{"formula": "ordered Al₀.₂₅Ga₀.₇₅N", "sg": "P4̄3m", "xc": "MS0", "mixing energy relative to AlN and GaN in the F4̄3m structure [meV per atom]": -0.987}